| compound | functional | remark | Allen-Feldman thermal conductivity at 300 K [W m⁻¹ K⁻¹] | Dth at 300 K [mm²/s] |
|---|---|---|---|---|
| amorphous germanium-tellurium-selenium (8 at.% Ge, 32 at.% Te and 60 at.% Se) | r2SCAN+rVV10 | a learned potential made the glass; this method failed its lab check; its conductivities tend to be low | 0.135 | 0.109 |
| amorphous As38Ge32Te30 | r2SCAN+rVV10 | a learned potential made the glass; this method failed its lab check; its conductivities tend to be low | 0.165 | 0.119 |
| amorphous germanium-antimony-tellurium-selenium (25 at.% Ge, 9 at.% Sb, 5 at.% Te and 61 at.% Se) | r2SCAN+rVV10 | a learned potential made the glass; this method failed its lab check; its conductivities tend to be low | 0.144 | 0.113 |